DFT results

BeTe (beryllium telluride) [F4̄3m] (under uniaxial strain of -0.5% in the [111] direction) was studied in CHGNet 0.3.0+D3(BJ) (machine-learned potential), where its energy difference ΔE with respect to the unstrained lattice equals 0.200 meV atom⁻¹ and its uniaxial stress (+ tensile, − compressive) equals -0.571 GPa.